First-principles data

We ran r2SCAN on Cu2CdSnS2Te2 in Fmm2 (at 0.5 GPa) and found that its lowest Γ-point phonon frequency excluding acoustic modes (imaginary reported as negative) is 46.39 cm⁻¹.